Calculated properties

formula & symmetry & theory & result \\
\hline
cobalt zirconium hexafluoride & R$\bar{3}$m & r2SCAN+U & density 3.32 g/cm³; energy above competing phases 23 meV/atom \\
thulium yttrium oxide (Tm$_{3}$YO$_{6}$) & R$\bar{3}$ & DFT-PBE & density 7.87 g/cm³; energy above competing phases 41 meV/atom \\
rubidium iridium arsenide (RbIrAs) & P4/nmm & DFT-r2SCAN & density 6.29 g/cm³; energy above competing phases 11 meV/atom; cohesive energy 4.04 eV/atom; states at Fermi level 0.50 per eV per atom \\
cesium manganese iron antimonide (Cs$_{3}$Mn$_{4}$Fe$_{2}$Sb$_{6}$) & C2/m & DFT-r2SCAN & density 5.17 g/cm³; energy above competing phases 23 meV/atom; cohesive energy 2.98 eV/atom; states at Fermi level 0.15 per eV per atom \\